## YPd6Al in P4/mmm, #123
r²SCAN results
hull distance: 31 meV atom⁻¹
energy of cohesion: 4.77 eV atom⁻¹
DOS at the Fermi level: 0.60 per eV per atom
bare electronic specific heat coefficient γ: 11.36 mJ/(mol K²)
crystallographic density D_x: 9.87 g/cm^3

## IrPtSi in F-43m
r²SCAN results
hull distance: 0.0 meV atom⁻¹
energy of cohesion: 6.56 eV atom⁻¹
DOS at the Fermi level: 0.28 per eV per atom
bare electronic specific heat coefficient γ: 1.98 mJ/(mol K²)
crystallographic density D_x: 15.4 g/cm^3
heat of formation with spin-orbit effects included: -0.700 eV atom⁻¹

## TiAsS in Immm, #71
r²SCAN results
hull distance: 61 meV atom⁻¹
energy of cohesion: 4.59 eV atom⁻¹
DOS at the Fermi level: 0.15 per eV per atom
bare electronic specific heat coefficient γ: 1.08 mJ/(mol K²)
crystallographic density D_x: 5.09 g/cm^3

## Pd4InSn in C2/m, #12
r²SCAN results
hull distance: 77 meV atom⁻¹
energy of cohesion: 4.15 eV atom⁻¹
DOS at the Fermi level: 0.37 per eV per atom
bare electronic specific heat coefficient γ: 5.28 mJ/(mol K²)
crystallographic density D_x: 10.98 g/cm^3
heat of formation with spin-orbit effects included: -0.465 eV atom⁻¹

## La2AuGa7 in P4mm, #99
r²SCAN results
hull distance: 0.0 meV atom⁻¹
energy of cohesion: 3.77 eV atom⁻¹
DOS at the Fermi level: 0.27 per eV per atom
bare electronic specific heat coefficient γ: 6.3 mJ/(mol K²)
crystallographic density D_x: 7.81 g/cm^3
heat of formation with spin-orbit effects included: -0.662 eV atom⁻¹

## Hf2AsTe2 in R-3m
r2SCAN+rVV10 results
hull distance: 0.0 meV atom⁻¹
energy of cohesion: 5.35 eV atom⁻¹
DOS at the Fermi level: 0.29 per eV per atom
bare electronic specific heat coefficient γ: 3.35 mJ/(mol K²)
crystallographic density D_x: 8.85 g/cm^3
heat of formation with spin-orbit effects included: -1.061 eV atom⁻¹

## CaPd2GeSi in I4mm
r²SCAN results
hull distance: 0.0 meV atom⁻¹
energy of cohesion: 4.54 eV atom⁻¹
DOS at the Fermi level: 0.50 per eV per atom
bare electronic specific heat coefficient γ: 5.85 mJ/(mol K²)
crystallographic density D_x: 6.52 g/cm^3

## SrRh4Sn2 in P42/mnm, #136
r²SCAN results
hull distance: 53 meV atom⁻¹
energy of cohesion: 4.76 eV atom⁻¹
DOS at the Fermi level: 0.45 per eV per atom
bare electronic specific heat coefficient γ: 7.42 mJ/(mol K²)
crystallographic density D_x: 9.14 g/cm^3
heat of formation with spin-orbit effects included: -0.461 eV atom⁻¹

## BaIr2Si2 in P21/c, #14
r²SCAN results
hull distance: 0.0 meV atom⁻¹
energy of cohesion: 6.08 eV atom⁻¹
DOS at the Fermi level: 0.31 per eV per atom
bare electronic specific heat coefficient γ: 3.65 mJ/(mol K²)
crystallographic density D_x: 9.33 g/cm^3
heat of formation with spin-orbit effects included: -0.939 eV atom⁻¹

## SrPdPtP in Imm2
r²SCAN results
hull distance: 102 meV atom⁻¹
energy of cohesion: 4.67 eV atom⁻¹
DOS at the Fermi level: 0.33 per eV per atom
bare electronic specific heat coefficient γ: 3.12 mJ/(mol K²)
crystallographic density D_x: 8.30 g/cm^3
heat of formation with spin-orbit effects included: -0.905 eV atom⁻¹

## Ag3F2 in I4/mmm, #139
r²SCAN results
hull distance: 34 meV atom⁻¹
energy of cohesion: 3.02 eV atom⁻¹
DOS at the Fermi level: 0.09 per eV per atom
bare electronic specific heat coefficient γ: 1.05 mJ/(mol K²)
crystallographic density D_x: 8.59 g/cm^3

## ScHf3Mo8 in R3m, #160
r²SCAN results
hull distance: 3 meV atom⁻¹
energy of cohesion: 5.80 eV atom⁻¹
DOS at the Fermi level: 0.54 per eV per atom
bare electronic specific heat coefficient γ: 15.4 mJ/(mol K²)
crystallographic density D_x: 10.41 g/cm^3
heat of formation with spin-orbit effects included: -0.122 eV atom⁻¹

## Ca3Zn2Al4 in C2/m
r²SCAN results
hull distance: 28 meV atom⁻¹
energy of cohesion: 2.94 eV atom⁻¹
DOS at the Fermi level: 0.33 per eV per atom
bare electronic specific heat coefficient γ: 7.02 mJ/(mol K²)
crystallographic density D_x: 3.01 g/cm^3

## Cu4Au3Ga4 in P1
r²SCAN results
hull distance: 110 meV atom⁻¹
energy of cohesion: 3.43 eV atom⁻¹
DOS at the Fermi level: 0.27 per eV per atom
bare electronic specific heat coefficient γ: 7.0 mJ/(mol K²)
crystallographic density D_x: 11.32 g/cm^3
heat of formation with spin-orbit effects included: -0.058 eV atom⁻¹

## Ca4In3Ge in P4/mmm
r²SCAN results
hull distance: 74 meV atom⁻¹
energy of cohesion: 2.99 eV atom⁻¹
DOS at the Fermi level: 0.43 per eV per atom
bare electronic specific heat coefficient γ: 8.16 mJ/(mol K²)
crystallographic density D_x: 4.42 g/cm^3

## LaEu3Al8 in R3m, #160
r²SCAN results
hull distance: 0.0 meV atom⁻¹
energy of cohesion: 3.74 eV atom⁻¹
DOS at the Fermi level: 0.52 per eV per atom
bare electronic specific heat coefficient γ: 14.6 mJ/(mol K²)
crystallographic density D_x: 5.14 g/cm^3

## ScMn3Ge2 in P63/mmc, #194
r²SCAN results
hull distance: 66 meV atom⁻¹
energy of cohesion: 3.95 eV atom⁻¹
DOS at the Fermi level: 0.58 per eV per atom
bare electronic specific heat coefficient γ: 8.22 mJ/(mol K²)
crystallographic density D_x: 6.00 g/cm^3

## ZnMn4S8 in R-3m
r²SCAN results
hull distance: 67 meV atom⁻¹
energy of cohesion: 3.72 eV atom⁻¹
DOS at the Fermi level: 0.21 per eV per atom
bare electronic specific heat coefficient γ: 6.5 mJ/(mol K²)
crystallographic density D_x: 3.70 g/cm^3

## Y4ZnC2S in P-6m2
r²SCAN results
hull distance: 79 meV atom⁻¹
energy of cohesion: 5.43 eV atom⁻¹
DOS at the Fermi level: 0.13 per eV per atom
bare electronic specific heat coefficient γ: 2.48 mJ/(mol K²)
crystallographic density D_x: 4.89 g/cm^3

## Mg4Zn3 in P63/m, #176
r²SCAN results
hull distance: 68 meV atom⁻¹
energy of cohesion: 1.65 eV atom⁻¹
DOS at the Fermi level: 0.26 per eV per atom
bare electronic specific heat coefficient γ: 4.27 mJ/(mol K²)
crystallographic density D_x: 3.84 g/cm^3

## CoPdTe4 in C2/m
r2SCAN+rVV10 results
hull distance: 10 meV atom⁻¹
energy of cohesion: 3.50 eV atom⁻¹
DOS at the Fermi level: 0.31 per eV per atom
bare electronic specific heat coefficient γ: 4.32 mJ/(mol K²)
crystallographic density D_x: 7.94 g/cm^3
heat of formation with spin-orbit effects included: -0.260 eV atom⁻¹

## Y3RhPt2In3 in P-62m, #189
r²SCAN results
hull distance: 0.0 meV atom⁻¹
energy of cohesion: 5.08 eV atom⁻¹
DOS at the Fermi level: 0.80 per eV per atom
bare electronic specific heat coefficient γ: 17.01 mJ/(mol K²)
crystallographic density D_x: 9.48 g/cm^3
heat of formation with spin-orbit effects included: -1.037 eV atom⁻¹

## Ta6Nb3Zn in P21/m
r²SCAN results
hull distance: 51 meV atom⁻¹
energy of cohesion: 6.84 eV atom⁻¹
DOS at the Fermi level: 0.98 per eV per atom
bare electronic specific heat coefficient γ: 23.1 mJ/(mol K²)
crystallographic density D_x: 13.46 g/cm^3
heat of formation with spin-orbit effects included: 0.006 eV atom⁻¹

## Ti5Sb in P-62m, #189
r²SCAN results
hull distance: 92 meV atom⁻¹
energy of cohesion: 4.53 eV atom⁻¹
DOS at the Fermi level: 1.00 per eV per atom
bare electronic specific heat coefficient γ: 14.16 mJ/(mol K²)
crystallographic density D_x: 5.64 g/cm^3
heat of formation with spin-orbit effects included: -0.202 eV atom⁻¹

## CuAgAu4 in C2/m, #12
r²SCAN results
hull distance: 29 meV atom⁻¹
energy of cohesion: 3.44 eV atom⁻¹
DOS at the Fermi level: 0.26 per eV per atom
bare electronic specific heat coefficient γ: 3.66 mJ/(mol K²)
crystallographic density D_x: 16.02 g/cm^3
heat of formation with spin-orbit effects included: -0.032 eV atom⁻¹

## Mg3Rh5P2 in P4/mbm, #127
r²SCAN results
hull distance: 0.0 meV atom⁻¹
energy of cohesion: 4.65 eV atom⁻¹
DOS at the Fermi level: 0.28 per eV per atom
bare electronic specific heat coefficient γ: 6.6 mJ/(mol K²)
crystallographic density D_x: 7.31 g/cm^3

## CaYCo4P4 in P4/mmm, #123
r²SCAN results
hull distance: 0.0 meV atom⁻¹
energy of cohesion: 4.81 eV atom⁻¹
DOS at the Fermi level: 0.37 per eV per atom
bare electronic specific heat coefficient γ: 8.8 mJ/(mol K²)
crystallographic density D_x: 5.86 g/cm^3

## Au3Ga2Bi2 in C2/m, #12
r²SCAN results
hull distance: 59 meV atom⁻¹
energy of cohesion: 3.00 eV atom⁻¹
DOS at the Fermi level: 0.25 per eV per atom
bare electronic specific heat coefficient γ: 4.06 mJ/(mol K²)
crystallographic density D_x: 11.28 g/cm^3
heat of formation with spin-orbit effects included: -0.075 eV atom⁻¹

## Ta2CP in P63/mmc, #194
r²SCAN results
hull distance: 23 meV atom⁻¹
energy of cohesion: 7.56 eV atom⁻¹
DOS at the Fermi level: 0.29 per eV per atom
bare electronic specific heat coefficient γ: 2.76 mJ/(mol K²)
crystallographic density D_x: 12.48 g/cm^3
heat of formation with spin-orbit effects included: -0.828 eV atom⁻¹

## Ba3SnO in Imma, #74
r2SCAN+rVV10 results
hull distance: 0.0 meV atom⁻¹
energy of cohesion: 4.27 eV atom⁻¹
DOS at the Fermi level: 0.02 per eV per atom
bare electronic specific heat coefficient γ: 0.25 mJ/(mol K²)
crystallographic density D_x: 5.65 g/cm^3
heat of formation with spin-orbit effects included: -1.677 eV atom⁻¹

## LaY2In6 in P6/mmm
r²SCAN results
hull distance: 50 meV atom⁻¹
energy of cohesion: 3.52 eV atom⁻¹
DOS at the Fermi level: 0.51 per eV per atom
bare electronic specific heat coefficient γ: 10.89 mJ/(mol K²)
crystallographic density D_x: 7.09 g/cm^3

## Ca2RuRh3Si4 in P-4m2, #115
r²SCAN results
hull distance: 2 meV atom⁻¹
energy of cohesion: 5.53 eV atom⁻¹
DOS at the Fermi level: 0.33 per eV per atom
bare electronic specific heat coefficient γ: 7.8 mJ/(mol K²)
crystallographic density D_x: 5.99 g/cm^3